{"compound": "SrY2MnN4", "space_group": "Cmcm", "method": "DFT-r2SCAN", "volume [Å³/atom]": 14.8}
{"compound": "W2SeS3", "space_group": "No. 187", "system": "neutral S vacancy, Wyckoff site 2g, x = 0, y = 0, z = 0.31, sulfur-rich environment", "method": "r2SCAN+rVV10", "unrelaxed formation energy [eV]": 3.62, "change of net moment [μB]": 0.0}
{"compound": "Mn2FeWO6", "space_group": "P1", "system": "at 300 K", "method": "r2SCAN+U", "lattice thermal conductivity [W/(m K)]": 3.2, "isotopically pure lattice thermal conductivity [W/(m K)]": 3.2, "lattice thermal conductivity in 100 nm grains [W/(m K)]": 2.3, "lattice thermal diffusivity [mm²/s]": 1.1, "isochoric heat capacity [MJ/(m³ K)]": 2.91, "heat capacity weighted anharmonic linewidth percent of frequency": 4.1}
{"compound": "Mg2Pt9In", "space_group": "No. 123", "method": "DFT-r2SCAN", "elastic constant (C11) [GPa]": 286, "elastic constant (C12) [GPa]": 175, "elastic constant (C13) [GPa]": 174, "elastic constant (C33) [GPa]": 281, "elastic constant (C44) [GPa]": 99.5, "elastic constant (C66) [GPa]": 107}
{"compound": "Hf2Te3", "space_group": "No. 11", "method": "r2SCAN+rVV10", "absorption of a small sphere in water (400 to 700 nm) [μm²/μm³]": 12, "absorption of a small sphere in water (700 to 1350 nm) [μm²/μm³]": 8.6}
{"compound": "Tl3Ge2Br2Cl5", "space_group": "No. 139", "method": "r2SCAN+rVV10 shifted to the HSE06 gap", "refractive index at long wavelengths": 2.43, "electronic permittivity": 5.89, "refractive index at 589 nm": 2.65, "birefringence at long wavelengths": 0.025, "birefringence at 589 nm": 0.053, "onset of direct absorption at 1 per μm [eV]": 1.73}
{"compound": "Am2Sn2O7", "space_group": "No. 227", "method": "DFT-r2SCAN", "formation energy [eV/atom]": -2.58}
{"compound": "Zr2N2Se", "space_group": "No. 194", "system": "N-on-Se antisite defect", "method": "r2SCAN with HSE06 band edges", "transition level above valence band (0/-1) [eV]": 0.01, "transition level below conduction band (0/-1) [eV]": 1.14}
{"compound": "CdBe7S5Se3", "space_group": "No. 156", "system": "(0001) biaxial strain, ε = +0.5%", "method": "DD-r2SCANH", "computed band gap [eV]": 3.47}
{"compound": "Mg3Se2S", "space_group": "No. 71", "system": "300 K", "method": "DFT-r2SCAN", "lattice thermal conductivity within one 100 nm grain (a) [W/(m K)]": 3.4, "lattice thermal conductivity within one 100 nm grain (b) [W/(m K)]": 3.1, "lattice thermal conductivity within one 100 nm grain (c) [W/(m K)]": 2.9}
{"compound": "YCoNi", "space_group": "No. 74", "method": "r2SCAN, at 300 K with vibrations", "volume at 300 K with vibrations by r2SCAN [Å³ per atom]": 15.53}
{"compound": "La5Zn3", "space_group": "No. 123", "method": "DFT-r2SCAN", "nearest neighbours (La–Zn) [Å]": 3.20}